Computed values

InGa2AlAs4 in No. 121
functional: rVV10
unit cell volume: 406.9 Å³
number of formula units Z: 2
volume per atom: 25.43 Å³

ThTeF2 in No. 51
functional: r2SCAN+D4
unit cell volume: 185.4 Å³
number of formula units Z: 2

BaCdAgGe2 in I-4m2
functional: BEEF-vdW
unit cell volume: 253.2 Å³
number of formula units Z: 2
volume per atom: 25.32 Å³

Co2Ni3In in No. 8
functional: r2SCAN
unit cell volume: 1654 Å³
number of formula units Z: 22

PtCo4Ni3 in No. 25
functional: EAM (force field)
unit cell volume (8 atoms): 91.36 Å³

Rh2AgZn3 in No. 65
functional: PBEsol
unit cell volume (Z = 2): 164.1 Å³

TiPd4Zn2Ga in No. 123
functional: r2SCAN
unit cell volume (8 atoms): 115.6 Å³

PtTiO4 in No. 74
functional: HSE06
unit cell volume (Z = 4): 306.7 Å³

TaAu5 in No. 38
functional: HSE06
unit cell volume: 207.3 Å³
number of atoms in the cell: 12

YRh2AlGe in No. 129
functional: r2SCAN
unit cell volume: 175.1 Å³
number of atoms in the cell: 10

YIrZn in No. 62
functional: r2SCAN
unit cell volume (Z = 4): 225.8 Å³

AlB2-type CrB2
functional: vdW-DF-cx
unit cell volume (3 atoms): 22.77 Å³